Calculated properties

DFT-PBEsol gives MnCoNi6 (Pmm2) (+1.5% uniaxial strain along [001]) a unit-cell edge length a of 3.998 Å, a b of 4.907 Å, a unit cell dimension c of 4.353 Å, a mass per unit volume of 9.063 g/cm3, an average nearest-neighbor distance of 2.430 Å and a distance from cobalt to the closest atom in its first coordination shell of 2.443 Å.

DFT-PBEsol predicts that SnLa4PTe2 (P2/m, no. 10) has an electronic density of states near the Fermi level (within about 0.2 eV) of 0.390 states/eV per atom, an arithmetic mean of the Voigt and Reuss shear moduli of 32.46 GPa, a VRH-averaged elastic modulus E of 82.63 GPa, a Poisson's ratio (Voigt–Reuss–Hill average) of 0.273, a longitudinal sound speed in the polycrystalline material of 4.059 km s⁻¹ and a polycrystalline shear wave velocity of 2.269 km s⁻¹.